Crystal	Space group	System	Theory	Remark	top zone-centre optical mode [cm⁻¹]
Pd2AuZn3	P4/mmm, #123	+1% biaxial strain in the (001) plane	DFT-PBEsol	without LO-TO splitting	203